First-principles data

r2SCAN gives ZrTiCo2Ir2Zn2 in P-4m2 an energy above hull of 67 meV/atom, a cohesive energy of 5.14 eV/atom, a states at Fermi level of 0.28 per eV per atom, an unenhanced Sommerfeld coefficient of 5.28 mJ/(mol K²), a density of 11.33 g/cm³ and a formation energy with spin-orbit coupling of -0.504 eV/atom.
When CoSi (B20, P213) is measured, the Sommerfeld coefficient is 1.1 mJ/(mol K²). PBEsol+DMFT at 600 K with a fixed double counting gives CoSi in Pnma a magnetic ions' share of the states at the poorer edge of the gap by DMFT, taken as 0 if there is no gap or a wide band sets it of 0.00 % and an electronic heat capacity coefficient by DMFT of 5.2 mJ/(mol K²).
r2SCAN predicts that orthorhombic NbPd$_2$Pt intermetallic in Pmmn has an energy above hull of 6 meV/atom, a cohesive energy of 5.63 eV/atom, a states at Fermi level of 0.54 per eV per atom, an unenhanced Sommerfeld coefficient of 5.12 mJ/(mol K²), a density of 13.47 g/cm³ and a formation energy with spin-orbit coupling of -0.548 eV/atom.
r2SCAN predicts that WNiRh2 in I4/mmm has an energy above hull of 45 meV/atom, a cohesive energy of 6.06 eV/atom, a states at Fermi level of 0.83 per eV per atom, an unenhanced Sommerfeld coefficient of 7.88 mJ/(mol K²), a density of 13.92 g/cm³ and a formation energy with spin-orbit coupling of -0.178 eV/atom.
r2SCAN predicts that monoclinic Fe$_5$Co$_3$ intermetallic in C2 has an energy above hull of 28 meV/atom, a cohesive energy of 4.84 eV/atom, a states at Fermi level of 0.34 per eV per atom, an unenhanced Sommerfeld coefficient of 6.48 mJ/(mol K²) and a density of 8.27 g/cm³.
PBEsol+DMFT gives orthorhombic Mg$_4$Sc$_4$CoNi intermetallic in Cmmm an electronic heat capacity coefficient γ of 18.96 mJ/(mol K²).
PBEsol+DMFT gives orthorhombic Pd$_3$Ni$_3$Cd$_2$ intermetallic in Pmmm an electronic heat capacity coefficient γ of 129.20 mJ/(mol K²).
r2SCAN+rVV10 gives melt-quenched amorphous In$_{0.74}$W$_{0.18}$Zn$_{0.08}$O$_x$ (remark: a learned potential made the glass) a vibrational entropy at 300 K of 2.69 k_B per atom and a zero-point energy of 63.6 meV/atom.
r2SCAN predicts that orthorhombic LaY$_{14}$In intermetallic in Amm2 has an energy above hull of 66 meV/atom, a cohesive energy of 4.03 eV/atom, a states at Fermi level of 0.89 per eV per atom, an unenhanced Sommerfeld coefficient of 33.4 mJ/(mol K²) and a density of 4.74 g/cm³.
r2SCAN predicts that orthorhombic titanium tantalum germanide TiTa$_2$Ge$_6$ in C222 has an energy above hull of 26 meV/atom, a cohesive energy of 5.15 eV/atom, a states at Fermi level of 0.22 per eV per atom, an unenhanced Sommerfeld coefficient of 4.77 mJ/(mol K²), a density of 9.81 g/cm³ and a formation energy with spin-orbit coupling of -0.276 eV/atom.
r2SCAN+rVV10 gives rhombohedral potassium mercury antimonide K$_4$HgSb$_2$ in R$\bar{3}$m an isochoric heat capacity (50 K) of 107.1 J/(mol K), an isochoric heat capacity (100 K) of 150.5 J/(mol K), an isochoric heat capacity (200 K) of 168.0 J/(mol K), an isochoric heat capacity (298 K) of 171.5 J/(mol K), an isochoric heat capacity (600 K) of 173.6 J/(mol K) and an isochoric heat capacity (1000 K) of 174.3 J/(mol K).
PBEsol+DMFT gives tetragonal Co$_5$CuAl$_4$ intermetallic in P4/mmm (pressurized to 10 GPa) an electronic heat capacity coefficient γ of 18.21 mJ/(mol K²).
r2SCAN+rVV10 predicts that tetragonal Cu$_2$MgGeTe$_4$ in I$\bar{4}$2m has an isochoric heat capacity (50 K) of 80.8 J/(mol K), an isochoric heat capacity (100 K) of 142.4 J/(mol K), an isochoric heat capacity (200 K) of 180.8 J/(mol K), an isochoric heat capacity (298 K) of 190.4 J/(mol K), an isochoric heat capacity (600 K) of 197.6 J/(mol K) and an isochoric heat capacity (1000 K) of 198.4 J/(mol K).
r2SCAN+rVV10 predicts that C6H12N6O10Zn in P-1 has a vibrational entropy (50 K) of 42 J/(mol K), a vibrational entropy (100 K) of 136 J/(mol K), a vibrational entropy (200 K) of 308 J/(mol K), a vibrational entropy (298 K) of 452 J/(mol K), a vibrational entropy (600 K) of 802 J/(mol K) and a vibrational entropy (1000 K) of 1138 J/(mol K).
r2SCAN+rVV10 gives hexagonal barium indium antimonide BaIn$_2$Sb$_2$ in P6$_3$/mmc an energy above hull of 0.0 meV/atom, a cohesive energy of 3.28 eV/atom, a states at Fermi level of 0.002 per eV per atom, an unenhanced Sommerfeld coefficient of 0.020 mJ/(mol K²), a density of 5.74 g/cm³ and a formation energy with spin-orbit coupling of -0.661 eV/atom.
PBEsol+DMFT predicts that cubic strontium nickel oxide SrNiO$_3$ in Pm$\bar{3}$m has an electronic heat capacity coefficient γ of 1.960 mJ/(mol K²).
r2SCAN predicts that orthorhombic Mg$_2$PtSn intermetallic in Cmc2$_1$ has an energy above hull of 0.0 meV/atom, a cohesive energy of 3.71 eV/atom, a states at Fermi level of 0.30 per eV per atom, an unenhanced Sommerfeld coefficient of 2.88 mJ/(mol K²), a density of 7.52 g/cm³ and a formation energy with spin-orbit coupling of -0.602 eV/atom.
PBEsol+DMFT gives monoclinic Ru$_6$CuIr$_2$Co$_6$ intermetallic in Cm (remark: not the ground state) an electronic heat capacity coefficient γ of 81.69 mJ/(mol K²).
r2SCAN+rVV10 gives monoclinic bismuth gold selenide Bi$_2$AuSe$_2$ in P2$_1$/m an energy above hull of 108 meV/atom, a cohesive energy of 3.05 eV/atom, a states at Fermi level of 0.19 per eV per atom, an unenhanced Sommerfeld coefficient of 2.30 mJ/(mol K²), a density of 9.21 g/cm³ and a formation energy with spin-orbit coupling of -0.113 eV/atom.
r2SCAN gives cubic magnesium palladium silver germanide MgPdAgGe in F$\bar{4}$3m an energy above hull of 117 meV/atom, a cohesive energy of 3.41 eV/atom, a states at Fermi level of 0.26 per eV per atom, an unenhanced Sommerfeld coefficient of 2.44 mJ/(mol K²) and a density of 7.95 g/cm³.
r2SCAN predicts that tetragonal Ni$_4$CBi$_2$ in I4/mmm has an energy above hull of 135 meV/atom, a cohesive energy of 4.26 eV/atom, a states at Fermi level of 0.47 per eV per atom, an unenhanced Sommerfeld coefficient of 7.70 mJ/(mol K²), a density of 10.57 g/cm³ and a formation energy with spin-orbit coupling of 0.176 eV/atom.
r2SCAN gives orthorhombic Ba$_3$Ag$_8$Zn$_3$ intermetallic in Immm an energy above hull of 65 meV/atom, a cohesive energy of 2.57 eV/atom, a states at Fermi level of 0.38 per eV per atom, an unenhanced Sommerfeld coefficient of 12.7 mJ/(mol K²) and a density of 7.34 g/cm³.
PBEsol+DMFT predicts that tetragonal iron palladium phosphide FePdP in P4/nmm has an electronic heat capacity coefficient γ of 12.426 mJ/(mol K²).
r2SCAN gives W in Pm-3n a specific heat at 300 K of 0.131 J/(g K) and an electrons part of heat capacity of 0.2 J/(mol K).
a learned potential, harmonic, on a structure that the potential relaxed and DFT didn't gives YZn12 in I4/mmm (element: Y) a ratio of the lowest phonon gap's upper edge to its lower (1 if there is no gap) by a learned potential of 1, a zero-point energy by a learned potential of 24.8 meV per atom, a vibrational entropy at 298 K by a learned potential of 499 J/(mol K), a mean frequency of Y's vibrations by a learned potential of 137 cm⁻¹ and a root-mean-square displacement of Y along one axis at 298 K by a learned potential of 0.077 Å.
r2SCAN gives Rb2Ti6O13 in C2/m an isochoric heat capacity (50 K) of 55 J/(mol K), an isochoric heat capacity (100 K) of 155 J/(mol K), an isochoric heat capacity (200 K) of 315 J/(mol K), an isochoric heat capacity (298 K) of 397 J/(mol K), an isochoric heat capacity (600 K) of 483 J/(mol K) and an isochoric heat capacity (1000 K) of 508 J/(mol K).
r2SCAN predicts that tetragonal RuCu$_2$Al$_3$ intermetallic in P4/mmm has an energy above hull of 37 meV/atom, a cohesive energy of 4.61 eV/atom, a states at Fermi level of 0.17 per eV per atom, an unenhanced Sommerfeld coefficient of 2.40 mJ/(mol K²) and a density of 6.54 g/cm³.
r2SCAN gives monoclinic V$_4$MnFe intermetallic in C2/m an energy above hull of 14 meV/atom, a cohesive energy of 4.55 eV/atom, a states at Fermi level of 0.59 per eV per atom, an unenhanced Sommerfeld coefficient of 8.28 mJ/(mol K²) and a density of 6.80 g/cm³.
r2SCAN predicts that tetragonal ordered Ni$_3$Ge$_{0.8}$Si$_{0.2}$ in P4/mmm has an energy above hull of 0.0 meV/atom, a cohesive energy of 4.78 eV/atom, a states at Fermi level of 0.47 per eV per atom, an unenhanced Sommerfeld coefficient of 4.48 mJ/(mol K²) and a density of 9.14 g/cm³.
r2SCAN predicts that tetragonal TaCuAl$_2$ intermetallic in P4/mmm has a lowest optical phonon at the zone centre (negative if imaginary) of 130.9 cm⁻¹, a mean linear thermal expansion coefficient at 300 K of 9.086 10⁻⁶/K, a mean Grüneisen parameter at 300 K of 1.663, a heat capacity at constant pressure at 300 K of 91.68 J/(mol K) and an entropy at 298.15 K of 110.28 J/(mol K).
r2SCAN predicts that monoclinic palladium selenide Pd$_5$Se$_2$ in C2/c has an energy above hull of 38 meV/atom, a cohesive energy of 3.85 eV/atom, a states at Fermi level of 0.52 per eV per atom, an unenhanced Sommerfeld coefficient of 8.61 mJ/(mol K²) and a density of 9.97 g/cm³.
PBEsol+DMFT predicts that the (10$\bar{1}$0) face of rhombohedral magnesium vanadium nitride MgVN$_2$ in R$\bar{3}$m (film 6.7 angstroms in thickness) has an electronic heat capacity coefficient γ of 11.596 mJ/(mol K²).